Calculated properties

crystal & space group & case & theory & remark & result & lab value \\
\hline
HfSiO4 & I41/amd & Zr on Si's site & HSE & - & (0/-2) thermodynamic transition level above the valence band edge 6.55 eV; (0/-2) thermodynamic transition level below the conduction band edge 0.68 eV; (-2/-3) thermodynamic transition level above the valence band edge 7.04 eV; (-2/-3) thermodynamic transition level below the conduction band edge 0.19 eV & - \\
C1 Mg1 Ru1 Sc2 & P4/mmm & - & r²SCAN & - & carbon electric field gradient (V$_{zz}$) -2.74 ×10²¹ V/m²; (V$_{xx}$ − V$_{yy}$)/V$_{zz}$ at the C site 0.00 & - \\
Ba6 Br4 H1 Lu3 Mg1 O9 & Amm2 & - & HSEsol & - & enthalpy of formation -2.8 eV atom⁻¹ & - \\
hcp Na & - & - & r²SCAN & - & unscreened plasma frequency 6.07 eV; square root of the mean-square Fermi velocity 10.9 ×10⁵ m/s; ρ·λ 14.4 ×10⁻¹⁶ Ω m²; minimum unscreened plasma frequency 5.93 eV; largest principal plasma frequency 6.14 eV; product of resistivity and electron mean free path along the most favourable axis 14.1 ×10⁻¹⁶ Ω m² & Na (Im-3m): plasma energy 5.91 eV (from optical plasma edge, core polarisation neglected) \\
Ag3 Ba6 Rh1 & P2$_{1}$/c & - & r²SCAN & - & shortest Ba–Rh bond length 3.02 angstrom; shortest Ba–Ag bond length 3.32 angstrom & - \\
NbRh2Al & P4/mmm & neutral Al vacancy, 32-atom cell, from the pure elements & HSE & doubtful: it includes the strain energy of another functional's geometry & ΔE$_{f}$ 4.4 eV & - \\
Cr1 O3 V1 & P1 & - & r²SCAN+U shifted to the HSE06 gap & - & n(589 nm) at 37° from the b axis 2.43; refractive index at 589 nm in a direction 44° from the a axis 2.49; refractive index (589 nm, 44° from c) 2.54 & - \\
Ba1 Cd1 S4 Si1 & Ama2 & - & r²SCAN+rVV10 & - & lowest eigenvalue of the piezoelectric strain tensor d$_{3jk}$ (field along polar axis 3) 1.0 pC/N; maximum thickness-shear electromechanical coupling coefficient k² 2.0 %; highest e$_{31}$,f of a substrate-clamped film 0.15 C/m²; (e$_{31}$,f²/ε)_max 0.3 GPa & - \\
TaN (100) [Fm$\bar{3}$m] grown on CaO (100) [Fm$\bar{3}$m] & - & - & r²SCAN+rVV10 & this method failed a lab check: work of separation & work of separation per unit area 0.866 J/m² & - \\
MnNi4Pd & F-43m & - & r²SCAN & - & Mn 3d electron count per atom (filled states) 5.5; occupied Mn 3d band centre relative to E$_{F}$ -2.79 eV; Ni 3d electron count per atom (filled states) 8.8; occupied Ni 3d band centre relative to E$_{F}$ -2.01 eV; Pd 4d electron count per atom (filled states) 9.4; occupied Pd 4d band centre relative to E$_{F}$ -2.99 eV & - \\
Ga$_{1.792}$In$_{0.208}$O$_{3}$ & R$\bar{3}$c & random solid solution & HSE & - & calculated band gap E$_{g}$ 4.2 eV & - \\
Fe1 Ni1 O12 Ta4 & Cmmm & - & r²SCAN+U & - & O 2p electron count per atom (filled states) 5.0; centroid of the occupied O 2p PDOS (E$_{VBM}$ = 0) -4.11 eV & - \\
Ge1 Mo1 O8 Y2 & I$\bar{4}$ & - & HSE06+BSE & - & ground-state direct-exciton binding energy 1.091 eV; lowest bright exciton energy 3.078 eV; refractive index at λ = 589 nm from the Bethe–Salpeter equation 2.130 & - \\
Co6 He1 Nb4 Si2 & Amm2 & no spin & r²SCAN & - & calculated band gap E$_{g}$ 0.0 eV & - \\
Al0.9375Ga0.0625N/Al0.25Ga0.75N on GaN(0001) & - & - & HSE06 + spin-orbit coupling & this method failed a lab check: barrier for holes & E$_{v}$(first layer) - E$_{v}$(second layer) -0.293 eV & - \\
Au4 Ga3 In1 Y2 & P$\bar{4}$m2 & - & r²SCAN & metallic, and in good metals electrons carry most of the heat & Pugh's ratio B/G 3.75; longitudinal elastic wave velocity (v$_{l}$) 3.67 km s⁻¹; shear sound velocity 1.63 km s⁻¹; average speed of sound 1.83 km s⁻¹; Debye temperature θ$_{D}$ 200 K; minimum lattice thermal conductivity 0.52 W/(m·K) & - \\